MgFe3O4 (Pm-3m); GGA-PBEsol (remark: another spin order may be lower); magnetic moment: 12.00 μB per formula unit
monoclinic Tl3In3CrCl8 (C2/m, no. 12); r2SCAN+U+rVV10; magnetic moment: 0.00 μB per formula unit
trigonal SrIr2O6 (P-31m, no. 162); vdW-DF2 (remark: other calculations of this phase find no net moment); magnetic moment per formula unit: 1.44 μB
triclinic Li10Fe5Cr7O26 (P1, no. 1); r2SCAN+U (remark: the magnetic order is undecided); total spin moment: 24.0 μB/formula unit
monoclinic GdUIr2 (P2_1/m, no. 11); r²SCAN; magnetic moment per formula unit: 9.02 μB
TlBaOBr (C2/m); rev-vdW-DF2; total magnetic moment: 0.00 μB/formula unit
Sr2ZnTeO6 (R-3m); r²SCAN; magnetic moment per formula unit: 0.00 μB
triclinic Si3B4O12 (P1, no. 1); r2SCAN+rVV10; net magnetic moment: 0.00 μB/formula unit
KCo2F6 (Cm); r2SCAN+U; magnetic moment per formula unit: 0.00 μB
tetragonal ZrCo2Sb2 (I4/mmm, no. 139); HSE (remark: another spin order may be lower); net moment per formula unit: 1.80 μB
Pb2OS (C2/c); r2SCAN+rVV10; total magnetization per formula unit: 0.00 μB
hexagonal PdBi (P6_3/mmc, no. 194); r²SCAN; magnetic moment: 0.00 μB per formula unit
tetragonal MnRu2Ga3 (P4/nmm, no. 129); r²SCAN; net moment per formula unit: 0.00 μB
double perovskite Ba2MgTeO6; HSEsol; net moment per formula unit: 0.00 μB
TlCdVO4 (R3); r²SCAN; total spin moment: 0.00 μB per formula unit
tetragonal CaV4O9 (P4/n, no. 85); r²SCAN (remark: other calculations of this phase find no net moment); net magnetic moment: 3.99 μB per formula unit
AgIn3As2Se2 (P-4m2); HSE06+D3; magnetic moment: 0.00 μB per formula unit
hexagonal Na3Eu3GeAs4 (P6_3mc, no. 186); PBE+U (remark: another spin order may be lower); total magnetic moment per formula unit: 21.31 μB
KNa2BP2 (I4/mmm); r2SCAN+rVV10; net magnetic moment: 0.00 μB/formula unit
Cu4CoSn2S7 (C2); GGA-PBEsol (remark: not the ground state); total magnetic moment: 2.95 μB/formula unit
cubic Hf7TaC8 (Fm-3m, no. 225); r²SCAN; net moment: 0.00 μB/formula unit
L12 Ni3Fe (Pm-3m, no. 221); vdW-DF-C09; total magnetic moment: 4.69 μB per formula unit
monoclinic Cs3Cu8Sb4 (C2/m, no. 12); vdW-DF3-opt2; M_tot: 0.00 μB per formula unit
orthorhombic MgCuAs (Pnma, no. 62); r²SCAN; total magnetic moment: 0.00 μB per formula unit